Calculated properties

Within r2SCAN, a randomly substituted solid solution of Gd1.833Y1.167GaO6 [Cmc21] is found to have a mixing energy of 1.2 meV/atom, an interaction parameter of 0.017 eV per shared site, a density of 6.80 g/cm³ and a volume above Vegard's law of 0.0 %.